First-principles data

Na₂CuAlAs₂ (Ibam) by DD-r²SCANH with spin-orbit coupling → DD-r2SCANH minimum direct gap minus fundamental gap 0.00 eV
Sr2ZnWO6 (I4/m) by r²SCAN, with polar phonons by Feynman's polaron → hole large-polaron effective mass 1.590 m_0
Ba₂YF₇ (Immm) by r2SCAN meta-GGA → volumetric mass density 5.29 g cm⁻³, formation energy with respect to competing phases 50 meV/atom, energy of cohesion 5.72 eV atom⁻¹
Yb2O2(CN2) (P-3m1) by r2SCAN meta-GGA (remark: the magnetic order is undecided) → maximum on-site magnetic moment 0.93 Bohr magnetons, spontaneous magnetization 0.25 T, energy of the lowest non-ferromagnetic order relative to the ferromagnetic state 0.0 meV per magnetic atom
YNi2Ge2 (I4/mmm) by r2SCAN meta-GGA → volume 15.9 Å³ per atom
CsCl-type NiBe by DFT (PBEsol) → total magnetic moment per atom 0.00 μ_B/atom
TiWCo₆ (P6̄m2) by EAM (force field) → min. optical phonon freq. at Γ (imag. as negative) 55.24 cm^-1
LiMnNiSi (F4̄3m), double counting: fixed, kelvin: 1200 by PBEsol+DMFT at 1200 K with a fixed double counting, paramagnetic → paramagnetic DMFT band gap 0.0 eV, largest long-lived local moment of the paramagnet along a single axis from dynamical mean-field theory 3.3 Bohr magnetons, largest single-axis instantaneous local moment from dynamical mean-field theory 3.52 Bohr magnetons
ordered W₀.₂₅Mo₀.₇₅ (P4/mmm) by r2SCAN meta-GGA → mean carrier speed at the Fermi energy 4.942 10⁵ m/s
IrAsI (P3̄m1) by r²SCAN+D3 → calculated electronic band gap 0.50 eV
MnNiAs (P6₃mc) by DFT (PBE) → volumetric mass density 7.15 g cm⁻³, formation energy with respect to competing phases 47 meV/atom, energy of cohesion 4.07 eV atom⁻¹, density of states at the Fermi energy 0.22 per eV per atom
InBNSb (R3m) by MACE-MPA-0 (machine-learned potential) → min. optical phonon freq. at Γ (imag. as negative) 65.16 cm^-1
Co₃PdN (Pm3̄m) by DFT (PBE) → total magnetic moment per atom 1.03 μ_B/atom
GaTeCl (P3m1) by r²SCAN+D4 → volumetric mass density 4.17 g cm⁻³; vs lab value: GaTeCl (phase not stated): density 4.17 g/cm³
AlAsO₄ (P3₁21) by r2SCAN meta-GGA → total magnetic moment per atom 0.00 μ_B/atom
NaLiTe (P6₃/mmc) by DFT (PBE) → volumetric mass density 3.46 g cm⁻³, formation energy with respect to competing phases 44 meV/atom, energy of cohesion 2.66 eV atom⁻¹